Simulation summary

* TiTcFeSb [F-43m]: HSE06 calculated least direct gap 1.78 eV, calculated band gap with spin-orbit coupling 1.32 eV, calculated least direct gap with spin-orbit coupling 1.77 eV
* Au5AlSn2 [C2/m], 119Sn Mössbauer spectrum: r2SCAN isomer shift against CaSnO3 or SnO2 (Sn) 2.60 mm/s, quadrupole splitting (Sn) 0.66 mm/s, field gradient Vzz (Sn) -7.20 ×10²¹ V/m², field gradient's asymmetry (Sn) 0.81
* Ba6La2Ga4O15 [Cc]: HSE06 calculated least direct gap 5.20 eV, calculated band gap with spin-orbit coupling 5.17 eV
* PtIrSe4 [P2/m]: r2SCAN+rVV10 elastic constant (C46) -9.7 GPa
* hexagonal Na3Sb [P63/mmc], electrons: HSE06 + spin-orbit coupling Seebeck coefficient at 600 K (doping 1e+18 per cm³) -305 μV/K, Seebeck coefficient at 600 K (doping 1e+19 per cm³) -134 μV/K, Seebeck coefficient at 600 K (doping 1e+20 per cm³) -44 μV/K
* Ag2PS3 [P21/c]: r2SCAN electrons per atom (filled shells, Ag 4d) 9.9, band centre from the valence band top (filled shells, Ag 4d) -3.07 eV, electrons per atom (filled shells, P 3p) 2.9, electrons per atom (filled shells, S 3p) 4.7, band centre from the valence band top (filled shells, S 3p) -3.13 eV
* ZrSnTe [I4/mmm]: r2SCAN resistivity times mean free path along worst axis 47.6 ×10⁻¹⁶ Ω m²
* ZrB12/Ge(110): r2SCAN interface energy 1.30 J/m²